First-principles data

YMgCu2 [Amm2, orthorhombic]; r²SCAN; E_above_hull: 69 meV/atom; atomization energy per atom: 3.55 eV per atom; density of states at the Fermi energy: 0.65 per eV per atom; bare linear specific-heat coefficient γ_b: 6.08 mJ/(mol K²); calculated density: 5.17 g/cm3